DFT results

r2SCAN+rVV10 run on V2O5 (C2/m) finished: constant-volume specific heat capacity at 298 K = 0.681 kJ/(kg K)